Calculated properties

PBE+D3(BJ) run on trigonal Hf2S3Se (P3m1) finished: cell volume = 135.1 Å³, number of formula units Z = 1
DFT (r2SCAN) run on monoclinic K2BiF8 (C2/m) finished: cell volume V (Z = 2) = 402.2 Å³
PET-OMAD-S (machine-learned potential) run on rhombohedral Sc2ZnAl3 (R-3m) finished: conventional cell volume (hexagonal axes) = 311.5 Å³, number of atoms in the cell = 18
DFT-PBEsol run on triclinic Ba7Cu24ZrO32 (P1) finished: volume of the unit cell = 908.2 Å³, number of atoms in the cell = 64
vdW-DF2 run on scheelite-type CaMoO4 finished: unit cell volume (Z = 4) = 333.4 Å³
DFT (LDA) run on Na2H2S (C2/c) finished: unit cell volume (Z = 4) = 271.6 Å³
DFT-PBE run on tetragonal NbMnCo2As2 (I-42d) finished: unit cell volume = 361.9 Å³, number of atoms in the cell = 24
DFT-PBEsol run on cubic TaAgCu4 (F-43m) finished: cell volume = 311.7 Å³, number of atoms in the cell = 24, volume per atom = 12.99 Å³
DFT (r2SCAN) run on orthorhombic CdZnS2 (Pmn21) finished: volume of the unit cell = 178.1 Å³, number of formula units Z = 2, volume per atom = 22.27 Å³
DFT (r2SCAN) run on Ba24TiMo7O48 (P1) finished: conventional cell volume (80 atoms) = 1297 Å³
DFT (r2SCAN) run on pentlandite-type Co9Se8 finished: volume of the conventional unit cell = 1132 Å³, number of atoms in the cell = 68
r²SCAN+rVV10 run on CsEuVS4 (P21/m) finished: unit cell volume = 387.9 Å³, number of atoms in the cell = 14
DFT (r2SCAN) run on monoclinic Hf2CrSi2 (C2/m) finished: unit cell volume (20 atoms) = 328.6 Å³
hybrid DFT (HSE06) run on rhombohedral Pb4HfTi3O12 (R-3m) finished: volume of the unit cell (hexagonal axes) = 828.6 Å³, number of atoms in the cell = 60
DFT (r2SCAN) run on Cu2ZnSiSe4 (Fmm2) finished: cell volume V = 676.1 Å³, number of atoms in the cell = 32, volume per atom = 21.13 Å³
DFT (r2SCAN) run on tetragonal BaLaTi2O6 (P4/mmm) finished: cell volume V (Z = 1) = 124.9 Å³
r²SCANh run on La2O2Te (I4/mmm) finished: unit cell volume = 224.2 Å³, number of atoms in the cell = 10
optB88-vdW run on monoclinic YLuCu2Te4 (P2/m) finished: unit-cell volume (8 atoms) = 227.8 Å³, volume per atom = 28.48 Å³
DFT-PBE run on rhombohedral CaHf2N2Se2 (R-3m) finished: unit cell volume (hexagonal axes, Z = 3) = 371.5 Å³
DFT-PBEsol run on monoclinic GeSiO4 (C2/c) finished: unit cell volume = 364.2 Å³, number of formula units Z = 4
DFT (r2SCAN) run on tetragonal Zr3Mn2Pt (P4/mmm) finished: cell volume V = 111.9 Å³, number of formula units Z = 1
MACE-MPA-0+D3(BJ) (machine-learned potential) run on trigonal InGaAs2 (P3m1) finished: cell volume = 103.7 Å³, number of atoms in the cell = 4
DFT-PBE run on Co5Pd13Sn2 (P4/mmm) finished: cell volume V (20 atoms) = 297.2 Å³
PBE+D3(BJ) run on InVO2Se2 (P-6m2) finished: unit-cell volume = 95.52 Å³, number of atoms in the cell = 6, volume per atom = 15.92 Å³
DFT (r2SCAN) run on Y2NiPdAs2 (Pmc21) (remark: doubtful) finished: unit cell volume = 229.5 Å³, number of atoms in the cell = 12, volume per atom = 19.13 Å³
r²SCAN+rVV10 run on monoclinic LaCN2Cl (P21/m) finished: unit-cell volume (10 atoms) = 158.4 Å³
DFT (r2SCAN) run on monoclinic Y2ZnRuO6 (P21/c) finished: volume of the unit cell (40 atoms) = 503.2 Å³
SevenNet-l3i5 (machine-learned potential) run on tetragonal Sr3TiFe2O9 (P4/mmm) finished: unit cell volume = 181.3 Å³, number of atoms in the cell = 15, volume per atom = 12.09 Å³
r²SCAN+U run on monoclinic CuZn2IrO6 (P21/c) finished: unit-cell volume = 210.2 Å³, number of atoms in the cell = 20, volume per atom = 10.51 Å³
DFT-PBEsol run on rhombohedral RbAgF2 (R-3m) finished: unit cell volume (hexagonal axes, Z = 3) = 298.6 Å³
DFT-PBEsol run on In2Ga2AlN5 (Imm2) finished: cell volume = 253.3 Å³, number of formula units Z = 2
DFT-PBEsol run on Hg8Se3STe4 (C2) finished: cell volume V = 998.7 Å³, number of atoms in the cell = 32